Compound & Symmetry & Functional & Result \\
\hline
VBiSbO6 & C2/c, #15 & r2SCAN+U & Bader volume averaged over Bi sites 17.9 Å3; Bader volume averaged over V sites 6.9 Å3; Bader volume averaged over Sb sites 9.0 Å3; Bader volume averaged over O sites 13.7 Å3 \\
Zr2Sb & I4/mmm, #139 & r²SCAN & Bader volume averaged over Zr sites 18.2 Å3; Bader volume averaged over Sb sites 31.7 Å3 \\
ScAs3S6 & P2_1/m, #11 & r2SCAN+rVV10 & Bader volume averaged over Sc sites 10.2 Å3; Bader volume averaged over As sites 18.6 Å3; Bader volume averaged over S sites 24.8 Å3 \\
Sn3AgCl7 & P2_1, #4 & r2SCAN+rVV10 & Bader volume averaged over Ag sites 19.6 Å3; Bader volume averaged over Sn sites 26.0 Å3; Bader volume averaged over Cl sites 30.2 Å3 \\
InCuRhMg & F-43m, #216 & r²SCAN & Bader volume averaged over Mg sites 5.5 Å3; Bader volume averaged over Rh sites 23.1 Å3; Bader volume averaged over Cu sites 16.2 Å3; Bader volume averaged over In sites 17.9 Å3 \\
Zr2Nb3Ru & P63/mmc & r²SCAN & Bader volume averaged over Zr sites 16.3 Å3; Bader volume averaged over Nb sites 19.7 Å3; Bader volume averaged over Ru sites 24.1 Å3 \\
HfTa3Fe8 & R3m & r²SCAN & Bader volume averaged over Hf sites 13.3 Å3; Bader volume averaged over Ta sites 15.7 Å3; Bader volume averaged over Fe sites 13.0 Å3 \\
Mg3V5O16B4 & P1, #1 & r2SCAN+U & Bader volume averaged over Mg sites 4.6 Å3; Bader volume averaged over V sites 8.3 Å3; Bader volume averaged over B sites 1.5 Å3; Bader volume averaged over O sites 13.0 Å3 \\